Computed values

When IrSiSe (space group P21/c) is calculated with DFT-PBEsol, the lowest zone-centre optic mode frequency (negative when imaginary) is 105.4 1/cm.
We ran DFT (r2SCAN) on CuAl2-type NiZr$_{2}$ (uniaxially strained by +1.5% along [110]) and found that its lowest zone-centre optic mode frequency (negative when imaginary) is 121.7 1/cm.
When Ta$_{2}$Si$_{3}$C$_{4}$Ge (space group #160) (at a pressure of 6 GPa) is calculated with DFT-PBEsol, the lowest zone-centre optic mode frequency (negative when imaginary) is 37.48 1/cm.
When Pt$_{2}$TiS$_{2}$Se$_{4}$ (space group #156) (at a pressure of 2 GPa) is calculated with r2SCAN+D3(BJ), the lowest zone-centre optic mode frequency (negative when imaginary) is 30.90 1/cm.
We ran DFT-PBEsol on NiIr$_{2}$Sc$_{3}$ (space group #65) and found that its lowest zone-centre optic mode frequency (negative when imaginary) is 77.08 1/cm, its λ is 0.142 and its electron mean free path λ (300 K) is 19.99 nm.
We ran PET-OMat-S (machine-learned potential) on In3As2Sb (space group P-3m1) and found that its lowest zone-centre optic mode frequency (negative when imaginary) is 31.57 1/cm.
When CASN (CaAlSiN$_{3}$) (space group #4) is calculated with DFT-PBEsol, the lowest zone-centre optic mode frequency (negative when imaginary) is 178.0 1/cm, the average ε$_{∞}$ is 4.771 and the static refractive index n(0) averaged over directions is 2.184.
When InTa$_{3}$B (space group #221) is calculated with DFT-PBEsol, the lowest zone-centre optic mode frequency (negative when imaginary) is 96.20 1/cm.
We ran SevenNet-l3i5+D3(BJ) (machine-learned potential) on disilver trioxide (Ag$_{2}$O$_{3}$) (space group #43) (uniaxially strained by +3% along [001]) and found that its lowest zone-centre optic mode frequency (negative when imaginary) is 92.86 1/cm.
We ran DFT (r2SCAN) on platinum diantimonide (PtSb$_{2}$) (space group #225) and found that its lowest zone-centre optic mode frequency (negative when imaginary) is 105.5 1/cm.
We ran r2SCAN+D3(BJ) on K2MgGeO4 (space group I-4) and found that its lowest zone-centre optic mode frequency (negative when imaginary) is 100.4 1/cm, its average ε$_{∞}$ is 2.674, its static refractive index n(0) averaged over directions is 1.635 and its double refraction (n$_{e}$ − n$_{o}$) is -0.013.
When AlIn$_{3}$PAs$_{3}$ (space group #160) (under uniaxial strain of +3% in the [1$\bar{1}$00] direction, other dimensions fixed) is calculated with DFT-PBEsol, the lowest zone-centre optic mode frequency (negative when imaginary) is 36.68 1/cm.